DFT results

[LDA] RbAgTa2O6 in Fm-3m, No. 225: cell volume = 494.8 Å³, number of formula units Z = 4
[r2SCAN+U+rVV10] BaMn4Cl12 in Im-3: volume of the unit cell (34 atoms) = 816.0 Å³